First-principles data

| compound | space group | case | method | remark | result |
|---|---|---|---|---|---|
| tetragonal Sn₂PtEuSi | I4mm | - | HISS | - | magnetic moment 1.40 μB/atom |
| monoclinic ordered ZrTe₀.₇₅Se₀.₂₅ | C2 | - | PBEsol | - | shear modulus (Hill average) 60.17 GPa; Young's modulus (Hill average) 153.1 GPa; Poisson's ratio (Hill average) 0.272; longitudinal speed of sound in a polycrystal 5.017 km/s; transverse speed of sound in a polycrystal 2.807 km/s; elastic Debye temperature 329.7 K |
| hexagonal Ga₂Sr | P6/mmm | uniaxial [11̄00] strain of +3% | PBEsol+D3(BJ) | without LO-TO splitting | highest zone-center phonon 231 cm-1 |
| tetragonal Ni₆GeSb | P4/mmm | - | r2SCAN | - | bulk modulus 200 GPa |
| orthorhombic AlBa₂SbS₂ | Pnma | neutral V_S center | HSE06 | - | change of the net moment by a vacancy 0.00 μB |
| tetragonal Mo₂TaB₂ | P4/mbm | +2.4% biaxial strain parallel to (001) | PBEsol+DMFT | - | largest lasting moment of a d shell in the paramagnet 0.036 μB; largest instantaneous moment of a d shell 1.714 μB; mass enhancement of the quasiparticles 1.062 |
| K2Na(CO3)(HCO3)·2H2O | Pnma | - | r2SCAN+rVV10 | - | electrons per atom (filled shells, K 3p) 6.0; band centre from the valence band top (filled shells, K 3p) -11.53 eV; electrons per atom (filled shells, H 1s) 0.4; band centre from the valence band top (filled shells, H 1s) -7.27 eV; electrons per atom (filled shells, C 2p) 1.4; band centre from the valence band top (filled shells, C 2p) -5.71 eV |
| orthorhombic ordered In₀.₅Al₀.₅Te | Pnma | - | PBEsol | without LO-TO splitting | highest zone-center phonon 345 cm-1 |
| monoclinic RuCoSrO₅ | C2/c | - | r2SCAN+U | elastically unstable | elastic constant (C46) 40.9 GPa |
| orthorhombic SnGa₆Mg | Amm2 | - | r2SCAN | - | states at the Fermi level 0.36 per eV per atom |
| cobalt(II) oxide (100) on barium stannate (100) | - | - | r2SCAN+rVV10 with HSE06 band edges | - | valence offset (film less substrate) 1.65 eV; conduction offset (film less substrate) 2.68 eV |
| Cu2CdGeSeTe3 | Cm | -0.75% biaxial strain in the (001) plane | r2SCAN | - | longest distance from Te to its first shell of neighbours 2.839 Å; strain normal to the (001) plane 0.938 % |